First-principles data

Within r²SCAN+rVV10, Hg2GaTe3I in Cm is found to have a cell volume V (14 atoms) of 491.0 Å³.
Within SCAN, PbHgZn2Se4 in P3m1 (remark: doubtful: the cell isn't fully relaxed) is found to have a volume of the conventional unit cell (8 atoms) of 220.7 Å³.
AlB2N3 in Imm2 was studied in PET-OMAD-S+D3(BJ) (machine-learned potential), where its unit cell volume equals 85.88 Å³ and its number of formula units Z equals 2.
Within r2SCAN, LiB12 in I-42m is found to have a cell volume V (Z = 2) of 200.2 Å³ and a volume per atom of 7.700 Å³.
Within r2SCAN, CsLi2(OH)3 in P21/m is found to have a volume of the conventional unit cell of 204.1 Å³ and a number of formula units Z of 2.
Within r²SCAN+rVV10, BaYbCdP2 in Cmc21 is found to have a unit cell volume (Z = 4) of 511.6 Å³ and a volume per atom of 25.58 Å³.
Within MACE-MPA-0 (machine-learned potential), HfSn2 in Cmcm is found to have a volume of the unit cell (Z = 4) of 270.9 Å³.
Within r²SCAN+rVV10, lead pyrovanadate (Pb2V2O7) in C2/c is found to have a conventional cell volume (Z = 4) of 636.7 Å³.
Within GFN1-xTB (tight binding), Al4PAs2Sb in I-4 is found to have a unit cell volume (16 atoms) of 357.3 Å³.
PdAgC2 in P63/mmc was studied in HSE06, where its cell volume (Z = 2) equals 99.96 Å³.
HfZrN2 in R3m was studied in PBE, where its unit cell volume (hexagonal axes) equals 181.5 Å³ and its number of formula units Z equals 3.
Within r²SCAN+U+rVV10, Na2CrCl4 in P21/c is found to have a volume of the conventional unit cell of 307.6 Å³ and a number of atoms in the cell of 14.
Within r2SCAN, CaO2 in Immm is found to have a unit cell volume (Z = 2) of 76.08 Å³.
Within MACE-MPA-0+D3(BJ) (machine-learned potential), MgZnO2 in P-4m2 is found to have a volume of the conventional unit cell of 96.33 Å³, a number of formula units Z of 2 and a volume per atom of 12.04 Å³.
BGaP2 in P-4m2 was studied in LDA, where its conventional cell volume equals 60.48 Å³, its number of formula units Z equals 1 and its volume per atom equals 15.12 Å³.
Within PET-OMat-S (machine-learned potential), half-Heusler TiPtGe is found to have a unit cell volume (12 atoms) of 214.8 Å³ and a volume per atom of 17.90 Å³.
Within PBE, TiFeAl in Cmcm is found to have a unit cell volume of 338.9 Å³, a number of atoms in the cell of 24 and a volume per atom of 14.12 Å³.
Within r2SCAN, alpha-copper gallium oxide is found to have a volume of the unit cell (hexagonal axes) of 130.6 Å³, a number of formula units Z of 3 and a volume per atom of 10.89 Å³.
Within HSE06, CsMg2Cd2As3 in P-4m2 is found to have a volume of the unit cell of 221.2 Å³, a number of formula units Z of 1 and a volume per atom of 27.65 Å³.
Within PBE, AlInNSb in Pmm2 is found to have a unit cell volume (4 atoms) of 85.64 Å³ and a volume per atom of 21.41 Å³.
Within r2SCAN, TiVC in I41md is found to have a volume of the conventional unit cell (24 atoms) of 286.3 Å³.
Within r2SCAN, TiAg in Pmma is found to have a cell volume (4 atoms) of 68.58 Å³ and a volume per atom of 17.14 Å³.
Within r2SCAN, Sc2Ti2N3 in R-3m is found to have a conventional cell volume (hexagonal axes, Z = 3) of 248.0 Å³.
WMo11 in Immm was studied in r2SCAN, where its unit cell volume (24 atoms) equals 377.3 Å³ and its volume per atom equals 15.72 Å³.